Ga5AlP2As4 in R3, +3.6% uniaxial strain along [1-100] by SevenNet-0 (machine-learned potential) → energy relative to the unstrained cell 7.260 meV/atom, uniaxial stress, positive in tension 2.848 GPa